{"formula": "HfSe2S", "sg": "P-1", "xc": "r2SCAN", "volume of the unit cell (Z = 2) [Å³]": 185.5}
{"formula": "Te2 V1", "sg": "C2/m", "xc": "r2SCAN+rVV10", "volume of the unit cell (Z = 2) [Å³]": 155.3}
{"formula": "S3 Sc4 Se1", "sg": "Pm-3m", "xc": "r2SCAN", "volume of the unit cell [Å³]": 146.9, "number of formula units Z": 1}
{"formula": "Ir1 Sn1 Tm1", "sg": "P-62m", "xc": "r2SCAN", "volume of the unit cell [Å³]": 183.8, "number of atoms in the cell": 9}
{"formula": "Bi15 Ni27 S16", "sg": "Pm", "xc": "r2SCAN", "volume of the unit cell (Z = 1) [Å³]": 1032}
{"formula": "zinc-blende CdS", "xc": "LDA", "volume of the unit cell (8 atoms) [Å³]": 189.9}
{"formula": "Sc2 Se1", "sg": "P6_3mc", "xc": "PBEsol", "volume of the unit cell (6 atoms) [Å³]": 131.0}
{"formula": "Bi11 In20 Mo1 Se48", "sg": "P1", "xc": "r2SCAN+rVV10", "volume of the unit cell [Å³]": 2264, "number of atoms in the cell": 80, "volume per atom [Å³]": 28.30}
{"formula": "Cd1 Cu12 Ge5 Po1 Se24 Zn5", "sg": "C2", "xc": "HSE06", "volume of the unit cell (96 atoms) [Å³]": 2187}
{"formula": "PdIr3Ge2", "sg": "P-6m2", "xc": "PET-OMat-S (machine-learned potential)", "volume of the unit cell (6 atoms) [Å³]": 89.01, "volume per atom [Å³]": 14.83}
{"formula": "Al8 Ni1 Sc2", "sg": "P4/mmm", "xc": "r2SCAN", "volume of the unit cell (Z = 1) [Å³]": 180.6, "volume per atom [Å³]": 16.42}
{"formula": "AgBiCrMoO8", "sg": "I-4", "xc": "PBE", "volume of the unit cell [Å³]": 324.1, "number of formula units Z": 2, "volume per atom [Å³]": 13.50}
{"formula": "zinc-blende GeSi", "sg": "F-43m", "xc": "HSE06", "volume of the unit cell [Å³]": 171.0, "number of formula units Z": 4}
{"formula": "weissbergite (TlSbS2)", "sg": "P-1", "xc": "r2SCAN+rVV10", "volume of the unit cell [Å³]": 427.5, "number of atoms in the cell": 16, "volume per atom [Å³]": 26.72}
{"formula": "Al4 B4 Ba1 O14 Pb1", "sg": "R-3", "xc": "r2SCAN", "volume of the unit cell (hexagonal axes) [Å³]": 1046, "number of formula units Z": 3}
{"formula": "C1 Hf3 N2 Nb1", "sg": "Imm2", "xc": "r2SCAN", "volume of the unit cell [Å³]": 183.8, "number of formula units Z": 2, "volume per atom [Å³]": 13.13}
{"formula": "MnPt", "sg": "P4/mmm", "xc": "r2SCAN+D3", "volume of the unit cell (2 atoms) [Å³]": 28.96}
{"formula": "C2 Cr1 Ta1", "sg": "P4/mmm", "xc": "PBE", "volume of the unit cell [Å³]": 41.00, "number of atoms in the cell": 4}
{"formula": "F2 Mo1 O2", "sg": "Fmm2", "xc": "r2SCAN+D4", "volume of the unit cell (20 atoms) [Å³]": 257.8, "volume per atom [Å³]": 12.89}
{"formula": "Cu1 Er2 O14 Se2 Te2", "sg": "P-1", "xc": "r2SCAN+U", "volume of the unit cell (Z = 1) [Å³]": 287.3}
{"formula": "Ge1 Lu1 Na1", "sg": "P6_3/mmc", "xc": "r2SCAN", "volume of the unit cell [Å³]": 130.7, "number of atoms in the cell": 6}
{"formula": "Co3 Ga7", "sg": "Im-3m", "xc": "r2SCAN", "volume of the unit cell (40 atoms) [Å³]": 587.2}
{"formula": "Cl2 Cs3 I5 Pb2", "sg": "I4/mmm", "xc": "r2SCAN+rVV10", "volume of the unit cell (24 atoms) [Å³]": 1162, "volume per atom [Å³]": 48.42}
{"formula": "Zr4Ni5Pt3Sn4", "sg": "P-43m", "xc": "r2SCAN", "volume of the unit cell [Å³]": 265.1, "number of formula units Z": 1, "volume per atom [Å³]": 16.57}
{"formula": "K2Pt3Se4", "sg": "Fmmm", "xc": "revTPSS", "volume of the unit cell (Z = 4) [Å³]": 951.4}
{"formula": "O5 Sr1 Te2", "sg": "P2_1/c", "xc": "r2SCAN", "volume of the unit cell [Å³]": 602.2, "number of formula units Z": 4, "volume per atom [Å³]": 18.82}
{"formula": "Ag1 In1 Te2", "sg": "I-42d", "xc": "r2SCAN+rVV10", "volume of the unit cell [Å³]": 536.3, "number of formula units Z": 4}
{"formula": "W1 Zr3", "sg": "Immm", "xc": "r2SCAN", "volume of the unit cell (8 atoms) [Å³]": 169.1}
{"formula": "Ag5 Cu4", "sg": "I4/mmm", "xc": "EAM (force field)", "volume of the unit cell (18 atoms) [Å³]": 271.6}
{"formula": "N4 Os1 Tc7", "sg": "P6_3/mmc", "xc": "r2SCAN", "volume of the unit cell (24 atoms) [Å³]": 266.4}
{"formula": "PbAu2SiS4", "sg": "I222", "xc": "PBEsol", "remark": "doubtful: it relaxed to a cell whose proportions differ from the given one's by over 8%", "volume of the unit cell (Z = 2) [Å³]": 364.3, "volume per atom [Å³]": 22.77}
{"formula": "thortveitite-type Cd2As2O7", "sg": "C2/m", "xc": "MACE-MPA-0 (machine-learned potential)", "volume of the unit cell (Z = 2) [Å³]": 319.7}